Formula  Symmetry  Theory  Result
intermetallic Sc2PdAl  Fm-3m, #225  DFT (r2SCAN)  energy above hull 69 meV/atom; cohesive energy 4.58 eV/atom; states at Fermi level 0.57 per eV per atom; unenhanced Sommerfeld coefficient 5.40 mJ/(mol K²); density 4.92 g/cm³
yttrium iron telluride (Y5Fe2Te2)  Cmcm, #63  r²SCAN+rVV10  energy above hull 22 meV/atom; cohesive energy 4.77 eV/atom; states at Fermi level 0.40 per eV per atom; unenhanced Sommerfeld coefficient 8.55 mJ/(mol K²); density 5.91 g/cm³; formation energy with spin-orbit coupling -0.701 eV/atom
barium magnesium germanide (Ba3Mg4Ge4)  Immm, #71  DFT (r2SCAN)  energy above hull 57 meV/atom; cohesive energy 3.14 eV/atom; states at Fermi level 0.07 per eV per atom; unenhanced Sommerfeld coefficient 1.9 mJ/(mol K²); density 4.55 g/cm³
lead titanium oxide (PbTi2O6)  C2/m, #12  DFT (r2SCAN)  isochoric heat capacity (50 K) 24.3 J/(mol K); isochoric heat capacity (100 K) 67.5 J/(mol K); isochoric heat capacity (200 K) 135.0 J/(mol K); isochoric heat capacity (298 K) 171.0 J/(mol K); isochoric heat capacity (600 K) 207.9 J/(mol K); isochoric heat capacity (1000 K) 217.8 J/(mol K)
As2 Ga4 P1 Sb1  P-4m2, #115  PET-OMAD-S (machine-learned potential)  lowest optical phonon at the zone centre (negative if imaginary) 56.07 cm⁻¹; mean linear thermal expansion coefficient at 300 K 7.340 10⁻⁶/K; mean Grüneisen parameter at 300 K 0.837; heat capacity at constant pressure at 300 K 186.48 J/(mol K); entropy at 298.15 K 267.36 J/(mol K)
niobium copper silicide (NbCuSi)  I4/mmm, #139  DFT (r2SCAN)  energy above hull 20 meV/atom; cohesive energy 5.50 eV/atom; states at Fermi level 0.20 per eV per atom; unenhanced Sommerfeld coefficient 1.41 mJ/(mol K²); density 7.32 g/cm³
Y4AlSe3  Pm-3m  DFT (r2SCAN)  energy above hull 18 meV/atom; cohesive energy 5.09 eV/atom; states at Fermi level 0.30 per eV per atom; unenhanced Sommerfeld coefficient 5.68 mJ/(mol K²); density 5.19 g/cm³
Cu1 Ge1 Rh1 S4  Imma, #74  DFT (r2SCAN)  isochoric heat capacity (50 K) 25.9 J/(mol K); isochoric heat capacity (100 K) 74.9 J/(mol K); isochoric heat capacity (200 K) 133.0 J/(mol K); isochoric heat capacity (298 K) 153.3 J/(mol K); isochoric heat capacity (600 K) 168.7 J/(mol K); isochoric heat capacity (1000 K) 172.2 J/(mol K)
intermetallic Pd4Pt3In  C2/m, #12  DFT (r2SCAN)  energy above hull 30 meV/atom; cohesive energy 4.72 eV/atom; states at Fermi level 1.10 per eV per atom; unenhanced Sommerfeld coefficient 20.72 mJ/(mol K²); density 15.03 g/cm³; formation energy with spin-orbit coupling -0.239 eV/atom
barium iron phosphide (BaFeP)  P4/nmm, #129  PBEsol+DMFT  electronic heat capacity coefficient γ 6.732 mJ/(mol K²)
MnV2S6  C2/m  PBEsol+DMFT  electronic heat capacity coefficient γ 29.088 mJ/(mol K²)
tantalum niobium indium carbide (TaNbInC)  P-3m1, #164  PBEsol+DMFT  electronic heat capacity coefficient γ 3.880 mJ/(mol K²)